First-principles data

hexagonal ZnIn2S4 (P-3m1) | HSE06 with spin–orbit coupling | relaxation-time-normalized electrical conductivity of the undoped crystal at 600 K 0.00052 ×10¹⁸ per Ω m s | relaxation-time-normalized electrical conductivity of the undoped crystal at 900 K 0.019 ×10¹⁸ per Ω m s
Bi4Te3Se3 (Cm) | HSE06 with spin–orbit coupling | relaxation-time-normalized electrical conductivity of the undoped crystal at room temperature 0.035 ×10¹⁸ per Ω m s | relaxation-time-normalized electrical conductivity of the undoped crystal at 600 K 0.78 ×10¹⁸ per Ω m s | relaxation-time-normalized electrical conductivity of the undoped crystal at 900 K 2.6 ×10¹⁸ per Ω m s
CoAs2 (cobalt arsenide) (P2_1/c) | HSE06 with spin–orbit coupling | intrinsic conductivity per relaxation time σ/τ at room temperature along the least conductive axis 0.0059 ×10¹⁸ per Ω m s | intrinsic conductivity per relaxation time σ/τ at 600 K along the least conductive axis 0.34 ×10¹⁸ per Ω m s | intrinsic conductivity per relaxation time σ/τ at 900 K along the least conductive axis 1.8 ×10¹⁸ per Ω m s
Cd2ZnTe3 (Cc) | r2SCAN with spin–orbit coupling | undoped electrical conductivity over relaxation time along the best-conducting direction at 600 K 6.3e-05 ×10¹⁸ per Ω m s | undoped electrical conductivity over relaxation time along the best-conducting direction at 900 K 0.0043 ×10¹⁸ per Ω m s | second-largest eigenvalue of the σ/τ tensor at zero doping and 600 K 6.3e-05 ×10¹⁸ per Ω m s | second-largest eigenvalue of the σ/τ tensor at zero doping and 900 K 0.0043 ×10¹⁸ per Ω m s | intrinsic conductivity per relaxation time σ/τ at 600 K along the least conductive axis 6.3e-05 ×10¹⁸ per Ω m s | intrinsic conductivity per relaxation time σ/τ at 900 K along the least conductive axis 0.0043 ×10¹⁸ per Ω m s